First-principles data

formula & functional & grain-boundary segregation free energy ΔG_seg [eV] & lowest site segregation energy ΔE_seg [eV] & ΔV per solute atom [Å^3] \\
\hline
bismuth in copper at 700 K & DFT (r2SCAN) & -1.03 & -1.52 & 16.3 \\